Calculated properties

Ni3AuZn2 [P4/mmm] / r2SCAN / unit cell volume: 74.04 Å³ / number of formula units Z: 1 / volume per atom: 12.34 Å³